Simulation summary

formula & space group & functional & volume by a learned potential, on a structure that it relaxed and DFT didn't [Å³ per atom] & formation energy by a learned potential, on a structure that it relaxed and DFT didn't [eV per atom] & energy above rivals by a learned potential, on a structure that it relaxed and DFT didn't [meV per atom] \\
\hline
iridium boride (Ir$_{2}$B$_{3}$) & P6$_{3}$/mmc, #194 & a learned potential, on a structure that the potential relaxed and DFT didn't & 9.94 & -0.095 & 75 \\
potassium indium tin antimonide (KIn$_{4}$SnSb$_{3}$) & P$\bar{4}$3m, #215 & a learned potential, on a structure that the potential relaxed and DFT didn't & 33.29 & -0.108 & 129 \\
YZr$_{2}$C$_{2}$N & P4/nmm, #129 & a learned potential, on a structure that the potential relaxed and DFT didn't & 13.37 & -1.284 & 48 \\
calcium vanadium oxide (Ca$_{3}$V$_{5}$O$_{12}$) & P2$_{1}$, #4 & a learned potential, on a structure that the potential relaxed and DFT didn't & 11.60 & -2.785 & 89 \\
NiH$_{10}$CO$_{8}$ & P1, #1 & a learned potential, on a structure that the potential relaxed and DFT didn't & 8.40 & -1.173 & 47 \\